Computed values

We ran r2SCAN on Ag5Se2S [#44] and found that its mean Bader effective charge Q_B of Ag is 0.35 e, its mean Bader effective charge Q_B of Se is -0.54 e and its mean Bader effective charge Q_B of S is -0.70 e.

When TiV [#11] is calculated with r2SCAN, the mean Bader effective charge Q_B of Ti is 0.46 e and the mean Bader effective charge Q_B of V is -0.46 e.

We ran r2SCAN on La3NiSn2 [#62] and found that its mean Bader effective charge Q_B of La is 1.33 e, its mean Bader effective charge Q_B of Ni is -0.94 e and its mean Bader effective charge Q_B of Sn is -1.52 e.

We ran r2SCAN on ZrTi5 [#15] and found that its mean Bader effective charge Q_B of Ti is 0.08 e.

We ran r2SCAN on WMo6Cr [#123] and found that its mean Bader effective charge Q_B of W is -0.18 e, its mean Bader effective charge Q_B of Mo is -0.02 e and its mean Bader effective charge Q_B of Cr is 0.27 e.

We ran r2SCAN on Ni6GaSe2 [#107] and found that its mean Bader effective charge Q_B of Ni is 0.06 e, its mean Bader effective charge Q_B of Ga is 0.46 e and its mean Bader effective charge Q_B of Se is -0.42 e.

When BiMnGeO5 [#15] is calculated with r2SCAN+U, the mean Bader effective charge Q_B of Bi is 2.03 e, the mean Bader effective charge Q_B of Mn is 1.88 e, the mean Bader effective charge Q_B of Ge is 2.44 e and the mean Bader effective charge Q_B of O is -1.27 e.

We ran r2SCAN+rVV10 on Y2GaSb [#63] and found that its mean Bader effective charge Q_B of Y is 1.65 e, its mean Bader effective charge Q_B of Ga is -1.50 e and its mean Bader effective charge Q_B of Sb is -1.80 e.

We ran r2SCAN+rVV10 on SrNbP [#129] and found that its mean Bader effective charge Q_B of Sr is 1.03 e, its mean Bader effective charge Q_B of Nb is 0.73 e and its mean Bader effective charge Q_B of P is -1.76 e.

We ran r2SCAN+rVV10 on C15H10BrFO3S [#2] and found that its mean Bader effective charge Q_B of C is 0.07 e, its mean Bader effective charge Q_B of H is 0.09 e, its mean Bader effective charge Q_B of O is -1.30 e, its mean Bader effective charge Q_B of S is 2.70 e, its mean Bader effective charge Q_B of Br is -0.09 e and its mean Bader effective charge Q_B of F is -0.69 e.

We ran r2SCAN on MgRh2PtB [#123] and found that its mean Bader effective charge Q_B of Mg is 1.64 e, its mean Bader effective charge Q_B of Rh is -0.45 e, its mean Bader effective charge Q_B of Pt is -0.86 e and its mean Bader effective charge Q_B of B is 0.12 e.

We ran r2SCAN on Ti5Ge3 [#193] and found that its mean Bader effective charge Q_B of Ti is 1.11 e and its mean Bader effective charge Q_B of Ge is -1.85 e.

We ran r2SCAN on Y4MnGa12 [Im-3m] and found that its mean Bader effective charge Q_B of Y is 1.55 e, its mean Bader effective charge Q_B of Mn is 0.22 e and its mean Bader effective charge Q_B of Ga is -0.53 e.

When Ba3Al2ZrO8 [#164] is calculated with r2SCAN, the mean Bader effective charge Q_B of Ba is 1.57 e, the mean Bader effective charge Q_B of Al is 2.54 e, the mean Bader effective charge Q_B of Zr is 2.67 e and the mean Bader effective charge Q_B of O is -1.56 e.

When Na2Li2OsO6 [P-31m] is calculated with r2SCAN, the mean Bader effective charge Q_B of Na is 0.88 e, the mean Bader effective charge Q_B of Li is 0.90 e, the mean Bader effective charge Q_B of Os is 2.99 e and the mean Bader effective charge Q_B of O is -1.09 e.

We ran r2SCAN on Cu6TiVSe8 [#115] and found that its mean Bader effective charge Q_B of Cu is 0.39 e, its mean Bader effective charge Q_B of Ti is 1.58 e, its mean Bader effective charge Q_B of V is 1.35 e and its mean Bader effective charge Q_B of Se is -0.66 e.

We ran r2SCAN on VWB2 [#38] and found that its mean Bader effective charge Q_B of V is 1.17 e, its mean Bader effective charge Q_B of W is 0.67 e and its mean Bader effective charge Q_B of B is -0.92 e.

When WFe4Rh [F-43m] is calculated with r2SCAN, the mean Bader effective charge Q_B of W is 0.57 e, the mean Bader effective charge Q_B of Fe is 0.01 e and the mean Bader effective charge Q_B of Rh is -0.62 e.

When Co2Fe3P6TeO24 [#1] is calculated with r2SCAN+U, the mean Bader effective charge Q_B of Co is 1.52 e, the mean Bader effective charge Q_B of Fe is 2.07 e, the mean Bader effective charge Q_B of P is 3.89 e, the mean Bader effective charge Q_B of Te is 2.90 e and the mean Bader effective charge Q_B of O is -1.48 e.

When LaPd4CuSb2 [#166] is calculated with r2SCAN, the mean Bader effective charge Q_B of La is 1.61 e, the mean Bader effective charge Q_B of Pd is -0.55 e, the mean Bader effective charge Q_B of Cu is 0.27 e and the mean Bader effective charge Q_B of Sb is 0.16 e.

When PbNp(PO4)2 [#148] is calculated with r2SCAN+U, the mean Bader effective charge Q_B of Pb is 1.56 e, the mean Bader effective charge Q_B of Np is 2.72 e, the mean Bader effective charge Q_B of P is 3.86 e and the mean Bader effective charge Q_B of O is -1.50 e.

When B2 YAu [#221] is calculated with r2SCAN, the mean Bader effective charge Q_B of Y is 1.74 e and the mean Bader effective charge Q_B of Au is -1.74 e.

When Ti2CoIr2AgAl2 [P-4m2] is calculated with r2SCAN, the mean Bader effective charge Q_B of Ti is 1.50 e, the mean Bader effective charge Q_B of Co is -0.57 e, the mean Bader effective charge Q_B of Ir is -2.71 e, the mean Bader effective charge Q_B of Ag is -0.74 e and the mean Bader effective charge Q_B of Al is 1.86 e.

We ran r2SCAN on Ti3VC2 [#74] and found that its mean Bader effective charge Q_B of Ti is 1.25 e, its mean Bader effective charge Q_B of V is 0.87 e and its mean Bader effective charge Q_B of C is -2.31 e.

When Sr2Co2As2N [C2/m] is calculated with r2SCAN, the mean Bader effective charge Q_B of Sr is 1.42 e, the mean Bader effective charge Q_B of Co is 0.40 e, the mean Bader effective charge Q_B of As is -1.10 e and the mean Bader effective charge Q_B of N is -1.42 e.

When BaMnF6 [#166] is calculated with r2SCAN+U, the mean Bader effective charge Q_B of Ba is 1.79 e, the mean Bader effective charge Q_B of Mn is 2.27 e and the mean Bader effective charge Q_B of F is -0.68 e.

We ran r2SCAN on TiIr6Ga5 [#71] and found that its mean Bader effective charge Q_B of Ti is 1.61 e, its mean Bader effective charge Q_B of Ir is -0.96 e and its mean Bader effective charge Q_B of Ga is 0.83 e.

We ran r2SCAN on MgMoPd6 [#123] and found that its mean Bader effective charge Q_B of Mg is 1.60 e, its mean Bader effective charge Q_B of Mo is 1.08 e and its mean Bader effective charge Q_B of Pd is -0.45 e.

We ran r2SCAN+rVV10 on K3Y3ZrS8 [R-3m] and found that its mean Bader effective charge Q_B of K is 0.82 e, its mean Bader effective charge Q_B of Y is 2.03 e, its mean Bader effective charge Q_B of Zr is 2.24 e and its mean Bader effective charge Q_B of S is -1.35 e.

When SrGeP [#129] is calculated with r2SCAN+rVV10, the mean Bader effective charge Q_B of Sr is 1.44 e, the mean Bader effective charge Q_B of Ge is -0.03 e and the mean Bader effective charge Q_B of P is -1.41 e.

We ran r2SCAN on Sr4Ag2In [#166] and found that its mean Bader effective charge Q_B of Sr is 1.23 e, its mean Bader effective charge Q_B of Ag is -1.68 e and its mean Bader effective charge Q_B of In is -1.57 e.

When Sc5ZrSn3 [#193] is calculated with r2SCAN, the mean Bader effective charge Q_B of Sc is 1.20 e, the mean Bader effective charge Q_B of Zr is 0.55 e and the mean Bader effective charge Q_B of Sn is -2.18 e.